Simulation summary

Q: What does DFT-r2SCAN give for Sm2Cu3As3 (Pnma)?
A: The energy above hull (E_hull) is 21 meV per atom, the N(E_F) is 0.06 per eV per atom, the band value of the electronic specific heat coefficient is 1.04 mJ/(mol K²) and the volumetric mass density is 7.93 g/cc.

Task: estimate the DFT-r2SCAN result for the Mg-Zn compound Mg₃Zn₁₁ (Immm, orthorhombic).
Answer: energy above hull (E_hull) 60 meV per atom, cohesive energy E_c 1.57 eV per atom, N(E_F) 0.26 per eV per atom, band value of the electronic specific heat coefficient 8.5 mJ/(mol K²) and volumetric mass density 5.91 g/cc

Task: estimate the DFT-r2SCAN result for the Ca-Hf-Rh compound CaHfRh₂ (P4/mmm, tetragonal).
Answer: energy above hull (E_hull) 0.0 meV per atom, cohesive energy E_c 5.61 eV per atom, N(E_F) 0.36 per eV per atom, band value of the electronic specific heat coefficient 3.40 mJ/(mol K²), volumetric mass density 9.50 g/cc and formation energy with SOC -0.778 eV per atom

Q: What does r²SCAN+rVV10 give for yttrium scandium telluride (YSc₃Te₂) (C2/m, monoclinic)?
A: The energy above hull (E_hull) is 62 meV per atom, the cohesive energy E_c is 4.61 eV per atom, the N(E_F) is 0.43 per eV per atom, the band value of the electronic specific heat coefficient is 6.06 mJ/(mol K²), the volumetric mass density is 5.15 g/cc and the formation energy with SOC is -0.936 eV per atom.

Q: What does DFT-r2SCAN give for Ti5V8 (R-3m)?
A: The energy above hull (E_hull) is 134 meV per atom, the cohesive energy E_c is 4.56 eV per atom, the N(E_F) is 1.32 per eV per atom, the band value of the electronic specific heat coefficient is 40.4 mJ/(mol K²) and the volumetric mass density is 5.45 g/cc.

Task: estimate the DFT-r2SCAN result for the Y-Au-In compound YAuIn₅ (P4/mmm, tetragonal).
Answer: energy above hull (E_hull) 67 meV per atom, cohesive energy E_c 3.16 eV per atom, N(E_F) 0.36 per eV per atom, band value of the electronic specific heat coefficient 6.02 mJ/(mol K²), volumetric mass density 8.36 g/cc and formation energy with SOC -0.377 eV per atom

Q: What does DFT-r2SCAN give for Pd₈SiSb₂ (C2/m, monoclinic)?
A: The energy above hull (E_hull) is 38 meV per atom, the cohesive energy E_c is 4.34 eV per atom, the N(E_F) is 0.29 per eV per atom, the band value of the electronic specific heat coefficient is 7.4 mJ/(mol K²), the volumetric mass density is 10.51 g/cc and the formation energy with SOC is -0.465 eV per atom.

Q: What does DFT-r2SCAN give for the Pd-Cu-Sn compound Pd₆Cu₅Sn (Cmmm, orthorhombic)?
A: The energy above hull (E_hull) is 0.0 meV per atom, the cohesive energy E_c is 4.20 eV per atom, the N(E_F) is 0.22 per eV per atom, the band value of the electronic specific heat coefficient is 6.4 mJ/(mol K²), the volumetric mass density is 10.72 g/cc and the formation energy with SOC is -0.248 eV per atom.

Task: estimate the DFT-r2SCAN result for Mn₂La₂Ge₂N (C2/m, monoclinic).
Answer: energy above hull (E_hull) 0.0 meV per atom, cohesive energy E_c 4.75 eV per atom, N(E_F) 0.23 per eV per atom, band value of the electronic specific heat coefficient 3.85 mJ/(mol K²) and volumetric mass density 6.62 g/cc

Q: What does DFT-r2SCAN give for the Ti-Cu-Zn compound TiCu₄Zn₈ (I4/mmm, tetragonal)?
A: The energy above hull (E_hull) is 41 meV per atom, the cohesive energy E_c is 2.59 eV per atom, the N(E_F) is 0.37 per eV per atom, the band value of the electronic specific heat coefficient is 11.3 mJ/(mol K²) and the volumetric mass density is 7.80 g/cc.

Q: What does DFT-r2SCAN give for the Tm-Zn compound Tm₂Zn₁₇ (P6₃/mmc, hexagonal)?
A: The energy above hull (E_hull) is 0.0 meV per atom, the N(E_F) is 0.24 per eV per atom, the band value of the electronic specific heat coefficient is 10.6 mJ/(mol K²) and the volumetric mass density is 8.32 g/cc.

Q: What does DFT-r2SCAN give for MgRuPdSn (F-43m)?
A: The energy above hull (E_hull) is 38 meV per atom, the cohesive energy E_c is 4.24 eV per atom, the N(E_F) is 0.41 per eV per atom, the band value of the electronic specific heat coefficient is 3.84 mJ/(mol K²), the volumetric mass density is 9.13 g/cc and the formation energy with SOC is -0.394 eV per atom.

Q: What does DFT-r2SCAN give for Au6AlSn (C2/m)?
A: The energy above hull (E_hull) is 59 meV per atom, the cohesive energy E_c is 3.53 eV per atom, the N(E_F) is 0.26 per eV per atom, the band value of the electronic specific heat coefficient is 4.96 mJ/(mol K²), the volumetric mass density is 14.8 g/cc and the formation energy with SOC is -0.107 eV per atom.

Task: estimate the DFT-r2SCAN result for plutonium tin hydride (Pu₃SnH) (Pm3̄m, cubic).
Answer: energy above hull (E_hull) 0.0 meV per atom, cohesive energy E_c 3.69 eV per atom, N(E_F) 2.41 per eV per atom, band value of the electronic specific heat coefficient 28.35 mJ/(mol K²), volumetric mass density 12.49 g/cc and formation energy with SOC -0.573 eV per atom

Task: estimate the DFT-r2SCAN result for lanthanum palladium arsenide (La₂Pd₆As) (R3̄m, rhombohedral).
Answer: energy above hull (E_hull) 26 meV per atom, cohesive energy E_c 4.78 eV per atom, N(E_F) 0.58 per eV per atom, band value of the electronic specific heat coefficient 12.33 mJ/(mol K²) and volumetric mass density 9.57 g/cc

Q: What does DFT-r2SCAN give for the Hf-Mo-Al compound Hf₆MoAl (I4/mmm, tetragonal)?
A: The energy above hull (E_hull) is 47 meV per atom, the cohesive energy E_c is 6.04 eV per atom, the N(E_F) is 0.75 per eV per atom, the band value of the electronic specific heat coefficient is 14.08 mJ/(mol K²), the volumetric mass density is 12.16 g/cc and the formation energy with SOC is -0.119 eV per atom.

Q: What does DFT-r2SCAN give for the Sc-Hf-Fe compound ScHfFe₂ (Fm3̄m, cubic)?
A: The energy above hull (E_hull) is 214 meV per atom, the cohesive energy E_c is 4.91 eV per atom, the N(E_F) is 1.15 per eV per atom, the band value of the electronic specific heat coefficient is 10.84 mJ/(mol K²), the volumetric mass density is 8.72 g/cc and the formation energy with SOC is 0.015 eV per atom.

Q: What does DFT-r2SCAN give for MoRh3Pt12 (P4/mmm)?
A: The energy above hull (E_hull) is 56 meV per atom, the cohesive energy E_c is 5.71 eV per atom, the N(E_F) is 1.37 per eV per atom, the band value of the electronic specific heat coefficient is 51.8 mJ/(mol K²), the volumetric mass density is 18.99 g/cc and the formation energy with SOC is -0.076 eV per atom.

Task: estimate the DFT-r2SCAN result for the Tm-Pd-Ga compound TmPdGa (Pnma, orthorhombic).
Answer: energy above hull (E_hull) 0.0 meV per atom, N(E_F) 0.51 per eV per atom, band value of the electronic specific heat coefficient 3.60 mJ/(mol K²) and volumetric mass density 10.14 g/cc

Q: What does DFT-r2SCAN give for the Pd-Ag-Au compound Pd₉Ag₂Au (P4/mmm, tetragonal)?
A: The energy above hull (E_hull) is 10 meV per atom, the cohesive energy E_c is 3.88 eV per atom, the N(E_F) is 1.12 per eV per atom, the band value of the electronic specific heat coefficient is 31.7 mJ/(mol K²), the volumetric mass density is 12.24 g/cc and the formation energy with SOC is -0.040 eV per atom.

Q: What does DFT-r2SCAN give for inverse perovskite InSc₃N?
A: The energy above hull (E_hull) is 0.0 meV per atom, the cohesive energy E_c is 5.13 eV per atom, the N(E_F) is 0.47 per eV per atom, the band value of the electronic specific heat coefficient is 5.60 mJ/(mol K²) and the volumetric mass density is 4.95 g/cc.

Task: estimate the DFT-r2SCAN result for Hf3ZrSn2C2 (P3m1).
Answer: energy above hull (E_hull) 14 meV per atom, cohesive energy E_c 6.66 eV per atom, N(E_F) 0.37 per eV per atom, band value of the electronic specific heat coefficient 7.04 mJ/(mol K²), volumetric mass density 10.53 g/cc and formation energy with SOC -0.846 eV per atom

Q: What does DFT-r2SCAN give for Ni2CuAl (Cmmm)?
A: The energy above hull (E_hull) is 46 meV per atom, the cohesive energy E_c is 4.54 eV per atom, the N(E_F) is 0.36 per eV per atom, the band value of the electronic specific heat coefficient is 3.36 mJ/(mol K²) and the volumetric mass density is 7.65 g/cc.

Q: What does DFT-r2SCAN give for Mg3Pt12Cu (P4/mmm)?
A: The energy above hull (E_hull) is 0.0 meV per atom, the cohesive energy E_c is 5.33 eV per atom, the N(E_F) is 0.84 per eV per atom, the band value of the electronic specific heat coefficient is 31.5 mJ/(mol K²), the volumetric mass density is 17.16 g/cc and the formation energy with SOC is -0.480 eV per atom.

Task: estimate the r²SCAN+rVV10 result for barium silver antimonide (BaAg₂Sb₂) (P4/nmm, tetragonal).
Answer: energy above hull (E_hull) 6 meV per atom, cohesive energy E_c 3.41 eV per atom, N(E_F) 0.33 per eV per atom, band value of the electronic specific heat coefficient 3.85 mJ/(mol K²), volumetric mass density 7.40 g/cc and formation energy with SOC -0.578 eV per atom

Task: estimate the DFT-r2SCAN result for the Mg-Ga-Al compound MgGa₂Al₂ (C2/c, monoclinic).
Answer: energy above hull (E_hull) 123 meV per atom, cohesive energy E_c 2.88 eV per atom, N(E_F) 0.35 per eV per atom, band value of the electronic specific heat coefficient 4.20 mJ/(mol K²) and volumetric mass density 4.07 g/cc

Task: estimate the DFT-r2SCAN result for barium palladium germanide (Ba₂Pd₃Ge₅) (Ibam, orthorhombic).
Answer: energy above hull (E_hull) 26 meV per atom, cohesive energy E_c 4.20 eV per atom, N(E_F) 0.46 per eV per atom, band value of the electronic specific heat coefficient 10.8 mJ/(mol K²) and volumetric mass density 7.47 g/cc

Q: What does DFT-r2SCAN give for the Ni-Al compound Ni₂Al₅ (C2/c, monoclinic)?
A: The energy above hull (E_hull) is 46 meV per atom, the cohesive energy E_c is 4.32 eV per atom, the N(E_F) is 0.27 per eV per atom, the band value of the electronic specific heat coefficient is 4.41 mJ/(mol K²) and the volumetric mass density is 4.23 g/cc.

Q: What does DFT-r2SCAN give for potassium mercury fluoride (KHg₂F₈) (P1̄, triclinic)?
A: The energy above hull (E_hull) is 7 meV per atom, the cohesive energy E_c is 2.34 eV per atom, the N(E_F) is 0.35 per eV per atom, the band value of the electronic specific heat coefficient is 9.0 mJ/(mol K²), the volumetric mass density is 5.93 g/cc and the formation energy with SOC is -1.554 eV per atom.

Task: estimate the DFT-r2SCAN result for the Lu-Mn-Al compound LuMn₄Al₈ (I4/mmm, tetragonal).
Answer: energy above hull (E_hull) 0.0 meV per atom, cohesive energy E_c 3.90 eV per atom, N(E_F) 0.27 per eV per atom, band value of the electronic specific heat coefficient 8.5 mJ/(mol K²) and volumetric mass density 5.13 g/cc

Q: What does DFT-r2SCAN give for the W-Cr-Mn-Ga compound WCrMnGa (F4̄3m, cubic)?
A: The energy above hull (E_hull) is 207 meV per atom, the cohesive energy E_c is 4.29 eV per atom, the N(E_F) is 0.77 per eV per atom, the band value of the electronic specific heat coefficient is 7.24 mJ/(mol K²), the volumetric mass density is 11.46 g/cc and the formation energy with SOC is 0.098 eV per atom.

Q: What does DFT-r2SCAN give for the La-Y-Ni-Rh compound LaYNiRh (Amm2, orthorhombic)?
A: The energy above hull (E_hull) is 41 meV per atom, the cohesive energy E_c is 5.09 eV per atom, the N(E_F) is 0.58 per eV per atom, the band value of the electronic specific heat coefficient is 5.52 mJ/(mol K²) and the volumetric mass density is 7.40 g/cc.